Task: estimate the r2SCAN+rVV10 result for an Au(001)/orthorhombic perovskite-structured SrHfO3(001) stack (remark: this method failed a lab check: a work of adhesion's change between two substrates).
Answer: work of separation 1.13 J/m², work of adhesion (at most twice the metal's surface energy) 1.13 J/m² and contact angle 101 degrees

Task: estimate the r²SCAN result for Ir2AgPt3Ni2Al8 (Amm2).
Answer: density of states within about 0.4 eV of the Fermi level 0.317 states/eV per atom and energy of mixing from IrPt2NiAl4 and IrAg2NiAl4 in the I4mm structure 14.99 meV/atom